{"compound": "NbVO5", "space_group": "Pnma", "system": "electrons", "method": "HSE06 + SOC", "peak thermoelectric power factor per relaxation time at room temperature [×10¹⁰ W/(m K² s)]": 6.4, "peak thermoelectric power factor per relaxation time at 600 K [×10¹⁰ W/(m K² s)]": 17, "peak thermoelectric power factor per relaxation time at 900 K [×10¹⁰ W/(m K² s)]": 30}
{"compound": "NbLaBa2O6", "space_group": "R-3, rhombohedral", "system": "+0.8% (0001) biaxial strain", "method": "r2SCAN", "εzz (z normal to the (0001) plane) [%]": -0.764}
{"compound": "SnNiNd", "space_group": "Pnma, orthorhombic", "method": "r2SCAN", "dimensionless electron–phonon coupling (EPC) strength λ": 0.53, "relative contribution of the three lowest phonon branches to λ [%]": 18, "superconducting Tc without 4f moments [K]": 1.1, "anisotropic superconducting Tc neglecting 4f magnetic moments [K]": 1.2, "critical temperature Tc from McMillan's formula with 4f magnetism ignored [K]": 1.3, "Allen-Dynes superconducting critical temperature in the absence of 4f moments [K]": 1.3}
{"compound": "V2Ni3Si", "space_group": "P63/mmc", "method": "r2SCAN + SOC", "mL(V) with spins along the a direction [Bohr magnetons]": -0.005, "mL(Ni) with spins along the a direction [Bohr magnetons]": 0.014}
{"compound": "Pd3FeSb8", "space_group": "R-3, rhombohedral", "method": "r2SCAN", "mean Fe Bader volume [Å³]": 14.2, "mean Pd Bader volume [Å³]": 19.8, "mean Sb Bader volume [Å³]": 25.1}
{"compound": "Ga3Pt4MnCa2", "space_group": "P-4m2, tetragonal", "method": "r2SCAN", "average partial charge on calcium by Bader partitioning [e]": 1.45, "average partial charge on manganese by Bader partitioning [e]": 0.82, "average partial charge on platinum by Bader partitioning [e]": -1.26, "average partial charge on gallium by Bader partitioning [e]": 0.44}
{"compound": "wurtzite-stannite copper zinc silicon selenide", "system": "mobile electrons", "method": "r2SCAN + SOC", "absolute Seebeck coefficient S(T = 600 K) at doping level N = 1e+18 cm⁻³ [μV/K]": -341, "absolute Seebeck coefficient S(T = 600 K) at doping level N = 1e+19 cm⁻³ [μV/K]": -162, "absolute Seebeck coefficient S(T = 600 K) at doping level N = 1e+20 cm⁻³ [μV/K]": -77}
{"compound": "V9Sc7O24", "space_group": "P1, triclinic", "method": "r2SCAN+U+rVV10", "shear modulus [GPa]": 84, "elastic modulus (E) [GPa]": 221}
{"compound": "CuAgTl2Cl6", "space_group": "I4/mmm, tetragonal", "method": "r2SCAN+rVV10", "ΔHf [eV atom⁻¹]": -0.94}
{"compound": "HgAgPS4", "space_group": "Pc, monoclinic", "system": "mobile electrons", "method": "HSE06 + SOC", "peak thermoelectric power factor per relaxation time at room temperature [×10¹⁰ W/(m K² s)]": 3.7, "peak thermoelectric power factor per relaxation time at 600 K [×10¹⁰ W/(m K² s)]": 7.8, "peak thermoelectric power factor per relaxation time at 900 K [×10¹⁰ W/(m K² s)]": 11}
{"compound": "SnBe2SiAs4", "space_group": "I-4, tetragonal", "system": "V_Sn, optimal growth conditions for forming the defect", "method": "r2SCAN with HSE06 band edges", "remark": "further charges may be stable", "E_form at the VBM (q = +2) [eV]": 2.03, "E_form at the VBM (q = +1) [eV]": 2.01, "E_form at the VBM (q = 0) [eV]": 2.49, "E_form at the VBM (q = -1) [eV]": 3.73, "E_form at the VBM (q = -2) [eV]": 4.67, "E_form at the VBM (q = -3) [eV]": 5.95}
{"compound": "1T-Nb2CS2", "space_group": "P-3m1", "system": "+0.75% shear strain between [1-100] and [0001]", "method": "r2SCAN+D3(BJ)", "calculated E_gap [eV]": 0.00, "measured": "unstrained Nb2CS2 (MXene): band gap = 0 eV (a metal, no gap)"}
{"compound": "TiP-type HfAs", "space_group": "P63/mmc", "method": "r2SCAN + SOC", "remark": "The undoped crystal's own electrons and holes change the coefficient by 10 μV/K or more up to 10²¹ per cm³ at 300 K, up to 10²¹ at 600 K and up to 10²¹ at 900 K, and the second set's often at heavier doping and lower temperature too. Those values, of which some even have their sign reversed, hang on the overlap, and on giving electrons and holes the same relaxation time. r2SCAN can close a real gap. HSE06 gives these bands no gap", "intrinsic S at room temperature [μV/K]": -18, "intrinsic S at 600 K [μV/K]": -25, "intrinsic S at 900 K [μV/K]": -26}
{"compound": "Cu2AsPO7", "space_group": "Cm", "method": "r2SCAN and HSE06", "electronic contribution to the dielectric constant": 3.28, "ionic dielectric constant": 5.33, "optical index n": 1.81, "optical birefringence": 0.146, "reflectivity below the band gap": 0.083, "electronic polarizability [Å³ per formula unit]": 13.2}
{"compound": "Bi2Sb3As3O12", "space_group": "Pc, monoclinic", "method": "r2SCAN", "ΔHf [eV atom⁻¹]": -1.35}
{"compound": "Td-WTe2(001)/cubic LuNiSb(110)", "method": "r2SCAN+rVV10", "remark": "this method failed a lab check: work of separation", "W_sep [J/m²]": 0.87}